First-principles data

At the r2SCAN+U level, Mg2MnTaO6 [P21/m] shows a Ta quadrupolar coupling constant C_Q (absolute value) of 1959 MHz and a maximum tantalum nuclear quadrupole resonance (NQR) frequency of 390 MHz.

At the r²SCAN level, AuPt₄Sr₂Sb₃ [P4̄m2] shows a maximum ρλ over the transport axes of 30.9 ×10⁻¹⁶ Ω m².

According to r²SCAN, PrPS [Pnma] (at 600 K) has a κ_L,a of 2.9 W/mK, a lattice thermal conductivity κ_l in the b direction of 4.0 W/mK and a lattice thermal conductivity along [001] of 1.7 W/mK.

At the r²SCAN level, GaNi₂Mg₂ [Immm] shows a bare conduction-electron plasma energy E_p of 6.01 eV, a minimum Drude plasma frequency over polarization directions of 4.61 eV, a lowest plasmon energy ħω_pl of 14.39 eV, a −ε_1/ε_2 at 633 nm of 0.16, an α_s (opaque sample) of 37 % and a fraction of daylight transmitted by a 10-nm-thick film of 31 %.

According to r²SCAN, Ba2CaPd4Sn3 [P-4m2] has a number of electrons in occupied 5p states per Ba atom of 6.0, a centre of gravity of the occupied Ba 5p states with respect to the Fermi energy of -13.66 eV, a number of electrons in occupied 4d states per Pd atom of 9.5, a centre of gravity of the occupied Pd 4d states with respect to the Fermi energy of -3.01 eV, a number of electrons in occupied 5s states per Sn atom of 1.6 and a centre of gravity of the occupied Sn 5s states with respect to the Fermi energy of -7.36 eV.

At the r²SCAN level, RhGeTe [Pbca] shows a bulk modulus of 119 GPa.

According to r²SCAN, SnIn₄MgS₈ [R3m] has a CIELAB lightness of 55, a color coordinate a* of 2, a b* (CIELAB color) of -9 and a chroma in the CIE L*a*b* colour space of 9.

According to derived from HSE06, and from the study of self-trapping (r2SCAN+rVV10, with the carrier's self-interaction removed), with any spin-orbit correction, K2NaZn4InF12 [Imm2] has a calculated band gap (including any spin-orbit correction) minus the self-trapped hole level depth of 1.52 eV.

At the r²SCAN level, Ga₃Ti₄Y₂N₃ [C2/c] shows a Drude plasma frequency of 2.52 eV, a r.m.s. Fermi speed of 2.71 ×10⁵ m/s, a ρλ of 22.3 ×10⁻¹⁶ Ω m², a ħω_p,min of 1.61 eV, a largest principal plasma frequency of 3.07 eV and a ρ × λ (best axis) of 15.9 ×10⁻¹⁶ Ω m².

At the r2SCAN+rVV10 level, Fr2OsCl6 [Fm-3m] shows a site-resolved magnetic moment (Os) of 1.21 μB and a site-resolved magnetic moment (Cl) of 0.05 μB.

According to Boltzmann equation in the hybrid HSE06, InNbO4 [P2/c] has a κ_C/(κ_P + κ_C) at 300 K (phonon BTE, HSE06) of 4.33 %, a ratio of κ_L along the most conductive direction to that along the least conductive at 300 K (Boltzmann transport, HSE06) of 1.84, a smallest eigenvalue of κ_lat (HSE06, phonon BTE, T = 300 K) of 6.38 W/mK, an average phonon linewidth-to-frequency ratio at 300 K from the Boltzmann transport equation with HSE06 of 1.80 %, an average lattice thermal conductivity at 300 K from the Boltzmann transport equation (HSE06) of 9.18 W/mK and an isotropically averaged κ_ph for 20 nm grains at 300 K at the HSE06 level of 4.03 W/mK.

According to r2SCAN+U, CuMgPdF6 [P42nm] has a magnetization M of 0.00 μB per atom.

According to r²SCAN, Ba₃Te₂O₉ [P6₃/mmc] has an ε_s of 15.9.

At the r²SCAN level, CoGdSi [P4/nmm] shows a Gd root mean square displacement (1D RMSD) at 298 K of 0.075 Å, a Co root mean square displacement (1D RMSD) at 298 K of 0.067 Å and a Si root mean square displacement (1D RMSD) at 298 K of 0.074 Å.

At the r²SCAN level, Nb₃Cl₇ [Cmce] shows a calculated energy band gap of 1.06 eV.

At the AM05 level, Al2CO [I-42d] shows an energy relative to the R3̄m phase of 44.46 meV per atom.

At the HSE06+BSE level, GeO2 [Ama2] shows an E_b (lowest direct exciton) of 1.227 eV, an E_opt (first bright exciton) of 4.635 eV, a lowest photon energy hν with α ≥ 10 μm⁻¹ of 4.760 eV, a R at 589 nm of 6.931 % and a refractive index at 589 nm of 1.715. Experiment gives GeO2 (quartz, P3121) a refractive index of 1.735.

According to r2SCAN shifted to the HSE06 gap with spin–orbit coupling, Te2Se [P63mc] has a refractive index in the long-wavelength limit of 5.57, an ε_inf of 31.0, a refractive index at 589 nm of 5.96, an optical anisotropy Δn in the long-wavelength limit of 0.567, a birefringence Δn at 589 nm of 1.159 and an absorption threshold for vertical transitions at α = 1 μm⁻¹ of 0.66 eV.

According to HSE06, interstitial nickel diffusion in wurtzite aluminium nitride (q = 0) (remark: this method missed its lab check) has a hopping barrier within the (0 0 1) plane of 0.91 eV.

According to r²SCAN, InFe₂Sc₂ [C2/m] has an ε_2^inter(3 eV) of 14 and an ε_2^inter(5 eV) of 7.9.

At the r2SCAN+rVV10 level, ordered PbSe₀.₂₅S₀.₇₅ [Cmmm] shows an average Bader charge of Pb of 1.03 e, an average Bader charge of Se of -0.95 e and an average Bader charge of S of -1.06 e.

According to r2SCAN+U shifted to the HSE06 gap, Ca2MnO4 [I4/mmm] has a refractive index in the long-wavelength limit of 2.19, an ε_inf of 4.81, a refractive index at 589 nm of 2.31, an optical anisotropy Δn in the long-wavelength limit of 0.027, a birefringence Δn at 589 nm of 0.004 and an absorption threshold for vertical transitions at α = 1 μm⁻¹ of 2.87 eV.

According to r²SCAN, SrHClF2 [P21/m] has a NN H–F separation of 1.02 Å, a NN Sr–F separation of 2.52 Å and a NN Sr–Cl separation of 2.92 Å.

According to DD-RSH-CAM, Zr on Y's site in Y3CuGeS7 [P63] has a trap level E_t − E_v (+/0) of 2.22 eV, a donor ionization energy (+/0) of 1.05 eV, a trap level E_t − E_v (0/3−) of 2.81 eV and a trap depth E_c − E_t (0/3−) of 0.46 eV.